Computed values

With PET-OMAD-S (machine-learned potential), we obtain for Sr<sub>2</sub>Mg<sub>2</sub>SiGe (P2<sub>1</sub>/m, no. 11) a unit cell volume of 303.4 Å³ and a number of formula units Z of 2.

Calculations on Al<sub>3</sub>GaSb<sub>4</sub> (P-43m, no. 215) with PBEsol yield a cell volume of 233.2 Å³, a number of formula units Z of 1 and a volume per atom of 29.15 Å³.

With HSE06, we obtain for Ru<sub>5</sub>Cu<sub>3</sub> (Amm2, no. 38) a unit-cell volume (Z = 2) of 208.3 Å³.

With PET-OMAD-S+D3(BJ) (machine-learned potential), we obtain for Bi2Sb2S3Se3 (R3m) a cell volume V (hexagonal axes) of 731.0 Å³ and a number of formula units Z of 3.

With r2SCAN+rVV10, we obtain for Ti<sub>2</sub>Co<sub>3</sub>NiSiGe<sub>3</sub> (P1, no. 1) a unit cell volume of 133.2 Å³ and a number of formula units Z of 1.

Calculations on NbO<sub>2</sub>F (P3<sub>1</sub>21, no. 152) with r²SCAN yield a volume of the unit cell (12 atoms) of 180.6 Å³.

Calculations on Ba<sub>2</sub>ScS<sub>4</sub> (I4/mmm, no. 139) with PBEsol yield a cell volume V (14 atoms) of 370.7 Å³.

Calculations on Cs<sub>2</sub>Ga<sub>2</sub>Br<sub>3</sub>Cl<sub>3</sub> (Fmm2, no. 42) with LDA yield a conventional cell volume of 1143 Å³, a number of formula units Z of 4 and a volume per atom of 28.57 Å³.

With PW91, we obtain for ordered Cd<sub>0.25</sub>Hg<sub>0.25</sub>Zn<sub>0.5</sub>S (P3m1, no. 156) a unit cell volume (8 atoms) of 186.1 Å³ and a volume per atom of 23.27 Å³.

Calculations on Na<sub>2</sub>UTiO<sub>6</sub> (P2<sub>1</sub>/c, no. 14) with HSEsol yield a cell volume V (20 atoms) of 237.0 Å³.

With r²SCAN, we obtain for TiNb<sub>4</sub>Te<sub>2</sub>S<sub>6</sub> (P-1, no. 2) a unit cell volume of 258.7 Å³ and a number of atoms in the cell of 13.

Calculations on Nb<sub>3</sub>V<sub>3</sub>Ru<sub>2</sub> (R3m, no. 160) with PBE yield a unit cell volume (hexagonal axes, 24 atoms) of 364.3 Å³.

With r²SCAN, we obtain for ZnZr<sub>2</sub>Se<sub>4</sub> (Fd-3m, no. 227) a cell volume of 1328 Å³ and a number of formula units Z of 8.

With r²SCAN, we obtain for Ba<sub>2</sub>CaNiPd (C2/m, no. 12) a unit cell volume (Z = 4) of 665.6 Å³.

Calculations on WZ InP with PW91 yield a volume of the conventional unit cell of 107.1 Å³ and a number of atoms in the cell of 4.

With r²SCAN, we obtain for L13 Pt<sub>3</sub>Cu a volume of the conventional unit cell of 115.7 Å³ and a number of formula units Z of 2.